Within r2SCAN shifted to the HSE06 gap, SrCuHg2F8 (space group P-1) is found to have a threshold energy for direct absorption of 1 per micrometer of 4.52 eV, a calculated energy difference ΔE (absorption onset minus band gap) of 0.63 eV, a threshold energy for direct absorption of 10 per micrometer of 6.00 eV, a 589 nm absorption coefficient due to k-conserving transitions of 0.00 per μm and an ideal solar cell efficiency η (thickness L = 0.5 μm, direct absorption) of 0.0 %.
the (10-11) Ti2Pd2Sn surface (space group R-3m) (slab thickness = 7.4 Å) was studied in r²SCAN, where its magnetization M equals 0.34 μB/atom.
α-vanadium pentoxide (space group Pmmn) (+3% (100) biaxial strain) was studied in r²SCAN, where its total energy per atom referenced to zero strain equals 7.081 meV/atom and its average in-plane stress (σxx + σyy)/2 (tensile > 0) equals 2.688 GPa.
Within r2SCAN on a learned potential's paths, O migration by the vacancy mechanism in MgHfO3 (space group R3c) (charge: -2, path: the easiest that leads in all three directions) is found to have an activation energy for migration in all three dimensions of 0.88 eV.
Within PBEsol+DMFT, FeHgO (space group C2/m) is found to have a calculated band gap Eg of 0.00 eV.
Bi2Te3-type In2Te3 (space group R-3m) was studied in HSE06+D3(BJ), where its lowest zone-center optical phonon frequency (negative if imaginary) equals -28.15 cm-1.
C16H14Cu2I2S2 (space group P-1) was studied in r2SCAN+rVV10, where its 45 component of the elastic stiffness tensor in Voigt notation equals 0.2 GPa, its 46 component of the elastic stiffness tensor in Voigt notation equals -0.9 GPa and its 56 component of the elastic stiffness tensor in Voigt notation equals -2.2 GPa.
Within Eliashberg theory (on r2SCAN's linear response, with PBEsol's spin-orbit correction), TaMoNiB2 (space group Imm2) (spin-orbit: if heavy) is found to have a r2SCAN-based isotropic Migdal–Eliashberg critical temperature corrected for spin-orbit interaction where applicable of 0.0 K, a Tc (anisotropic Eliashberg, r2SCAN, any SOC correction included) of 0.0 K, a dimensionless e-ph coupling constant of 0.31, an ωln of 31.7 meV, a r2SCAN electronic specific heat coefficient γ, including any spin-orbit correction of 6.07 mJ/(mol K²) and a product λ⟨ω²⟩ of EPC constant and mean square phonon frequency in r2SCAN, with any SOC correction of 521 meV².
Within r2SCAN+rVV10, the (11-26) ordered SnTe0.5S0.5 surface (space group R-3m) (remark: perhaps lowered by a distortion) is found to have a surface energy per unit area of 0.32 J/m².
Within r²SCAN, Y5Os2O12 (space group C2/m) is found to have a SOC-corrected cohesive energy of 6.67 eV atom⁻¹.
The (010) surface of Ti3Rh2Pt (space group Cmmm) (ending in TiRh over TiRh) was studied in r²SCAN, where its vacuum work function equals 4.27 eV.
Within r²SCAN, SrMn2AsP (space group I4mm) is found to have a bulk modulus of 53 GPa.
When Al0.5Ga0.5As (alloy, F-43m) is measured, the thermal conductivity is 11 W/(m K) (alloy). Within r²SCAN, CuAu-ordered GaAlAs2 (space group P-4m2) (temperature: 300) is found to have a maximum directional lattice thermal conductivity at 300 K from the Boltzmann transport equation with r2SCAN of 45.19 W/mK, an average LTC at 300 K excluding isotope scattering, from r2SCAN Boltzmann transport calculations of 43.88 W/mK, a 4-phonon to total scattering rate ratio for heat-carrying modes (phonon BTE, r2SCAN, 300 K) of 10.0 %, a phonon mean free path at 50% cumulative lattice thermal conductivity at 300 K (BTE, r2SCAN) of 241.8 nm, a κL along a at 300 K (BTE, r2SCAN) of 45.19 W/mK and a lattice contribution to the thermal conductivity along b at 300 K (Boltzmann transport, r2SCAN meta-GGA) of 45.19 W/mK.
Within HSE, Tl2MnSnI6 (space group R3) is found to have a calculated band gap Eg of 2.55 eV.
FeRh2 (space group I4_1/amd) was studied in r²SCAN, where its principal EFG component Vzz at the Fe site equals 0.34 ×10²¹ V/m² and its Fe quadrupolar asymmetry parameter ηQ equals 0.53.
Within r2SCAN+rVV10 with HSE06 band edges, the P4mm PbTiO3 (100)/P-4m2 CdZnTe2 (001) [zincblende (100)] interface is found to have a VBO (film relative to the substrate) of -1.98 eV and a CBO (film relative to the substrate) of -0.65 eV.